Simulation summary

Hf2Te [C2/m], at 300 K
functional: r2SCAN meta-GGA
frequency below which phonons contribute 50% of κ_L: 36 1/cm
frequency below which phonons contribute 90% of κ_L: 101 1/cm

Sr2Pt3Au4 [Fmmm, orthorhombic]
functional: r2SCAN meta-GGA
Fermi-level density of states: 0.28 per eV per atom

CdP2 [I4122, tetragonal]
functional: HSE06 with spin–orbit coupling
intrinsic electrical conductivity divided by the relaxation time at 900 K: 0.0016 ×10¹⁸ per Ω m s

AgBi5S8 [F-43m, cubic]
functional: r2SCAN+rVV10
remark: without LO-TO splitting
ω_max(Γ): 314 1/cm

Sr3Au4Al4 [I-43m, cubic]
functional: r2SCAN meta-GGA
plasma frequency: 3.17 eV
rms Fermi velocity ⟨v_F²⟩^(1/2): 3.43 ×10⁵ m/s
ρ_0 × λ: 18.4 ×10⁻¹⁶ Ω m²

Ga5As3Te3 [Pmm2, orthorhombic]
functional: r2SCAN+rVV10
nearest-neighbour Ga–As distance: 2.44 Å
nearest-neighbour Ga–Te distance: 2.57 Å

SrPt3Si2 [P63/mmc, hexagonal]
functional: r2SCAN meta-GGA
ρλ along the worst axis: 113 ×10⁻¹⁶ Ω m²

ScTiAl6 [P-6m2, hexagonal]
functional: r2SCAN+D3(BJ)
electronic DOS in a window of about ±0.2 eV centered on the Fermi energy: 0.391 states/eV per atom

CaLaNS [R3m, rhombohedral]
functional: r2SCAN meta-GGA
electron density-of-states effective mass: 1.7 m_e
electron effective density of states (Nc) at room temperature: 5.7e+19 cm⁻³
energy offset of the second conduction band from the first: 2.10 eV
m_h: 3.0 m_e
density of states effective mass of holes: 15 m_e
effective density of states for holes at room temperature: 1.5e+21 cm⁻³

BaZnSi [P63/mmc, hexagonal]
functional: r2SCAN meta-GGA
remark: doubtful
phonon resistivity ρ_ph perpendicular to c at room temperature: 47.32 μΩ·cm
c-axis electron-phonon resistivity at room temperature: 139.6 μΩ·cm
electron-phonon coupling constant λ: 0.221
mean free path of electrons at room temperature: 9.727 nm

CaMg2Al6O12 [P-6, hexagonal]
functional: r2SCAN meta-GGA
electron eff. mass (ab plane): 22 m_e
conduction-band effective mass along c: 0.45 m_e

SrCrVO5 [C2/c, monoclinic]
functional: HSE06 hybrid DFT
largest magnitude of the magnetisation integrated over one Cr-centred atomic sphere: 2.31 Bohr magnetons

LaHfTaO6 [Pna21], (100) surface, against: SiC
functional: band alignment (HSE06, as a correction to r2SCAN)
CBO with respect to cubic SiC (HSE06): 2.60 eV
hole barrier height Φ_h from cubic-phase SiC (HSE06): 0.93 eV
HSE06 minimum band offset with respect to cubic SiC: 0.93 eV

Rb3Pb2US6 [C2/m, monoclinic]
functional: r2SCAN+rVV10
electron m* at 6° relative to the a–b plane normal: 2.8 m_e
effective mass of electrons at an angle of 6° to the crystallographic a axis: 5.0 m_e
m_e*[010]: 6.5 m_e

Ba2AgZn [P4/mmm, tetragonal]
functional: r2SCAN meta-GGA
plasma frequency: 4.73 eV
rms Fermi velocity ⟨v_F²⟩^(1/2): 5.51 ×10⁵ m/s
ρ_0 × λ: 12.7 ×10⁻¹⁶ Ω m²
lowest plasma frequency ω_p: 4.67 eV
maximum plasma energy ħω_p: 4.76 eV
resistivity scaling figure of merit ρλ for the best axis: 12.5 ×10⁻¹⁶ Ω m²

Y2Ni3AuSi4 [P-4m2]
functional: r2SCAN meta-GGA
plasma frequency: 4.92 eV
rms Fermi velocity ⟨v_F²⟩^(1/2): 6.31 ×10⁵ m/s
ρ_0 × λ: 13.0 ×10⁻¹⁶ Ω m²
lowest plasma frequency ω_p: 3.95 eV
maximum plasma energy ħω_p: 5.35 eV
resistivity scaling figure of merit ρλ for the best axis: 10.9 ×10⁻¹⁶ Ω m²